SnGe2 (P-3m1, trigonal); PBEsol; volume of the unit cell: 160.2 Å³; number of atoms in the cell: 6
Ag9Cu (C2/m); PET-OMat-S (machine-learned potential); volume of the conventional unit cell: 345.4 Å³; number of atoms in the cell: 20
SrO (P42/mnm, tetragonal); r²SCAN+SOC; unit-cell volume (8 atoms): 180.6 Å³
Co4In3Ni3 (P3m1, trigonal); HSE06 (remark: doubtful: it relaxed to a cell whose proportions differ from the given one's by over 8%); cell volume (Z = 1): 156.6 Å³; volume per atom: 15.66 Å³
MgGeN2 (P3m1); PET-OMat-S+D3(BJ) (machine-learned potential); unit-cell volume (Z = 1): 48.01 Å³
Fe8SnSe18 (Pnnm); r²SCAN+rVV10; unit cell volume: 935.3 Å³; number of atoms in the cell: 54
Ge3SnC4 (Pm, monoclinic); PET-OMAD-S (machine-learned potential); unit cell volume: 111.0 Å³; number of formula units Z: 1; volume per atom: 13.87 Å³
Co2N (Cmmm); r2SCAN; volume of the conventional unit cell: 112.2 Å³; number of formula units Z: 4
RbLuCl4 (Pbcn, orthorhombic); r²SCAN+rVV10; cell volume: 812.2 Å³; number of atoms in the cell: 24
CsNp2O7 (P2/m, monoclinic); r2SCAN; unit-cell volume: 185.5 Å³; number of atoms in the cell: 10
CaAg3Ga2 (P6/mmm, hexagonal); r2SCAN; unit cell volume (6 atoms): 118.9 Å³; volume per atom: 19.82 Å³
YBiOS2 (Ima2, orthorhombic); vdW-DF3-opt1; unit-cell volume (20 atoms): 404.1 Å³
Pd3InSn2 (Cmmm, orthorhombic); HISS; volume of the unit cell: 241.7 Å³; number of atoms in the cell: 12; volume per atom: 20.14 Å³
MgHfNbAg (P4mm); PET-MAD-S 1.6 (machine-learned potential); cell volume (4 atoms): 77.16 Å³
LaCu2Si (R-3m, rhombohedral); HISS; conventional cell volume (hexagonal axes, 12 atoms): 224.7 Å³
Zr2NiGa3 (Cm, monoclinic); r2SCAN; cell volume V (12 atoms): 198.8 Å³; volume per atom: 16.57 Å³